First-principles data

Within r²SCAN+rVV10, CaBi2Se4 [No. 166] is found to have an enthalpy of formation of -0.96 eV per atom. Au2(SeO3)2(SeO4) [Cmc21] was studied in r²SCAN and r²SCAN+rVV10, where its clamped-ion dielectric permittivity ε(∞) equals 4.35, its ionic dielectric constant ε_ion equals 2.54, its refractive index equals 2.09, its refractive index anisotropy (Δn) equals 0.489, its normal-incidence reflectance below the band gap equals 0.124 and its electronic polarizability equals 27.4 Å³ per formula unit. P2O5 [Fdd2] (at 600 K) was studied in DFT-r2SCAN, where its median vg of heat-carrying phonons equals 2.7 km s⁻¹. ordered Mg0.5Zn0.5SiP2 [No. 4] was studied in r²SCAN+rVV10, where its mean atomic volume equals 19.8 Å³/atom. Mobile holes (h⁺) in La4Ge3 [No. 220] was studied in r²SCAN + spin-orbit coupling (remark: The undoped crystal's own electrons and holes change the coefficient by 10 μV/K or more up to 10¹⁹ per cm³ at 300 K, up to 10²⁰ at 600 K and up to 10²⁰ at 900 K, and the second set's often at heavier doping and lower temperature too. Those values, of which some even have their sign reversed, hang on the overlap, and on giving electrons and holes the same relaxation time. r2SCAN can close a real gap. HSE06 gives these bands no gap), where its absolute Seebeck coefficient S(T = 600 K) at doping level N = 1e+18 cm⁻³ equals 39 μV/K, its absolute Seebeck coefficient S(T = 600 K) at doping level N = 1e+19 cm⁻³ equals 50 μV/K, its absolute Seebeck coefficient S(T = 600 K) at doping level N = 1e+20 cm⁻³ equals 93 μV/K and its absolute Seebeck coefficient S(T = 600 K) at doping level N = 1e+21 cm⁻³ equals 61 μV/K. Within r²SCAN+U, Ca2AlVO5 [No. 8] (300 K) is found to have a phonon frequency below which 50% of the heat is carried of 79 1/cm and a phonon frequency below which 90% of the heat is carried of 401 1/cm. Within r²SCAN+rVV10, CuAu(101) on TiO2(001) (anatase structure) (remark: this method failed a lab check: a work of adhesion's change between two substrates) is found to have an ideal work of separation of 0.84 J/m^2, a W_adh (upper limit 2 × metal surface energy) of 0.84 J/m^2 and a wetting angle θ of 114 degrees. TiAgCu4 [F-43m] (+4.5% shear strain between [001] and [110]) was studied in DFT-PBEsol, where its wavenumber of the lowest-lying optical phonon at the Brillouin zone centre (negative if imaginary) equals 91.44 1/cm. NiGa2Se4 [No. 1] was studied in DFT-r2SCAN, where its enthalpy of formation equals -0.57 eV per atom. SrCa4InAl5 [P-6m2] was studied in DFT-r2SCAN, where its abs. cross section per particle volume (small sphere in water, 400–700 nm) equals 19 μm²/μm³ and its abs. cross section per particle volume (small sphere in water, 700–1350 nm) equals 6.4 μm²/μm³. Within DFT-r2SCAN, Ni5Ga2Si [No. 139] is found to have a 3d-projected electron count per Ni site in the occupied bands of 8.9, an EF-referenced center of mass of the occupied Ni 3d partial DOS of -2.17 eV, a 4s-projected electron count per Ga site in the occupied bands of 1.0, an EF-referenced center of mass of the occupied Ga 4s partial DOS of -8.08 eV, a 4p-projected electron count per Ga site in the occupied bands of 2.5 and an EF-referenced center of mass of the occupied Ga 4p partial DOS of -5.00 eV. PtCu5Ga2 [No. 55] was studied in DFT-r2SCAN, where its theoretical band gap including spin-orbit coupling equals 0.00 eV.